Computed values

DFT-r2SCAN predicts that Ba3TiO5 [I4/mcm] has a crystallographic density Dx of 5.64 g/cm3, an energy relative to the most stable decomposition products of -7 meV atom⁻¹ and an E_coh of 5.95 eV/atom.

DFT-r2SCAN gives K6Cu2O5 [C2/m] an atomic volume of 19 A^3/atom.

DFT-r2SCAN gives Sr2TiRuO6 [P4/mmm] (at 2 GPa) a density of states within about 0.2 eV of the Fermi energy of 0.126 states/eV per atom.

WC predicts that NaN3 [R-3m] (started as R-3m) has a me* of 1.48 m_e.

DFT-PBEsol predicts that ordered Mg0.5Zn0.5Te [R3m] has a crystallographic density Dx of 4.678 g/cm3, an average nearest-neighbor distance ⟨dNN⟩ of 2.671 Å, an a-axis length of 4.406 Å, a lattice parameter c of 21.84 Å and a ⟨dNN⟩ (Mg site, 4-fold coordination) of 2.757 Å.

HSE06+D3 gives ZrNF [P4/nmm] an atomic volume of 13 A^3/atom.

r2SCAN+rVV10 predicts that LaYIrI [P-3m1] has a formation enthalpy of -1.1 eV/atom.

DFT-r2SCAN predicts that K5TlO4 [Pmmn] has a formation enthalpy of -1.2 eV/atom.

GLLB-SC gives fluorite-type PbF2 a me* of 0.74 m_e.

DFT-PBEsol predicts that LaS [P63/mmc] (remark: doubtful) has a density of states within about 0.2 eV of the Fermi energy of 0.697 states/eV per atom.

SevenNet-l3i5 (machine-learned potential) gives TaSbO5 [Cmcm] an atomic volume of 14 A^3/atom.

PBE+D3(BJ) gives a sheet of 1T-PtSe2 [P-3m1] (1 layer) a cleavage energy Ecl of 0.6 J/m^2.

DFT-r2SCAN predicts that La2SiO4(CN2) [P2_1/c] has a clamped-ion permittivity ε∞ computed with the r2SCAN functional of 3.88.

r2SCAN+rVV10 predicts that AgTeSe [P-3m1] has a solar absorptance of a flat surface of 20 %, a quasi-static Q_LSPR (−ε1/ε2) at 633 nm of 1.19, an optical reflectivity at a wavelength of 633 nm of 81 %, a T_vis (daylight, 10 nm thick film) of 18 %, a difference in reflectivity between polarization directions at a wavelength of 633 nm of 2 points and a mean imaginary relative permittivity ε″ due to interband transitions in the 800–2500 nm range of 73.0.

DFT-HSE06 predicts that YSnSbO6 [P312] has a calculated fundamental gap including spin–orbit effects of 5.06 eV and an energy relative to the most stable decomposition products of 11 meV atom⁻¹.

r2SCAN+rVV10 predicts that chalcopyrite CdSiAs2 (temperature: 300, grain: 50) has a LTC in the direction of easiest heat flow at 300 K from the phonon Boltzmann equation at the r2SCAN level of 7.65 W/(m·K), a worst-direction phonon thermal conductivity kph at 300 K (Boltzmann transport, r2SCAN) of 6.99 W/(m·K), a r2SCAN Boltzmann-transport lattice thermal conductivity anisotropy (highest/lowest direction) at 300 K of 1.09, a lattice contribution to the thermal conductivity at 300 K (directional average, single isotope per element, r2SCAN + BTE) of 7.54 W/(m·K), an average phonon broadening relative to mode frequency at 300 K from the BTE with the r2SCAN functional of 1.0 % and a MFP below which phonons contribute 50% of κ_lat at 300 K (r²SCAN, BTE) of 212.7 nm.